crystal & space group & theory & cell volume (Z = 4) [Å³] & volume per atom [Å³] \\
\hline
Li$_3$Si & P4$_2$/mnm & PBE & 297.9 & 18.62 \\